DFT results

* TiRu6Si5 (space group Cmmm): WC (remark: doubtful: it includes the strain energy of another functional's geometry) ΔE_f -0.75 eV per atom
* PbO (space group Fm-3m): optPBE-vdW VRH shear modulus G 38.40 GPa, polycrystalline Young's modulus (Hill) 100.5 GPa, elastic stiffness coefficient c11 157.3 GPa, elastic stiffness coefficient c12 53.17 GPa, elastic stiffness coefficient c44 31.26 GPa, Poisson's ratio (Voigt–Reuss–Hill average) 0.309
* NaDySeS (space group R3m): DFT (r2SCAN) (remark: 4f levels left out) E above hull 5 meV atom⁻¹, theoretical density 5.13 g/cm³
* RuRhAl2 (space group P4/mmm): DFT (r2SCAN) average Ru Bader charge -2.25 e, average Rh Bader charge -1.92 e, average Al Bader charge 2.08 e
* BaPbZr2O6 (space group R3): hybrid DFT (HSE06) calculated minimum vertical gap between the valence and conduction bands 5.06 eV
* MgSn2O3 (space group Pnma), interstitial oxygen (O_i): r2SCAN with HSE06 band edges (remark: further charges may be stable) E(2−/0) - E_VBM 1.21 eV, E_CBM - E(2−/0) 0.42 eV
* NbBe12 (space group I4/mmm): DFT (r2SCAN) average atomic basin volume of niobium from Bader analysis 15.3 Å3, average atomic basin volume of beryllium from Bader analysis 4.4 Å3
* (20-1)-oriented V2Te3 surface (space group C2/m), Te termination above Te and Te: r2SCAN+rVV10 site-projected magnetic moment of the outermost V atoms 1.66 μB
* SiBON glass (38.4 at.% Si, 3.8 at.% B, 8.7 at.% O and 49.2 at.% N): r2SCAN+rVV10 (remark: a learned potential made the glass) electronic dielectric constant 3.82, ε_static 7.72
* Ca35RuN12Te18 (space group P1): r2SCAN+rVV10 (remark: the magnetic order is undecided) highest magnetic moment on any atom 1.05 μB, spontaneous magnetization 0.01 T, energy change from FM to the most stable non-FM ordering 0.0 meV per magnetic atom
* GeO2 (space group C2/m): hybrid DFT (HSE06) calculated E_g^dir 5.601 eV; vs expt.: GeO2 (rutile, P42/mnm): band gap 4.68 eV
* BaGeWO6 (space group P-31c): hybrid DFT (HSE06) calculated E_gap 3.84 eV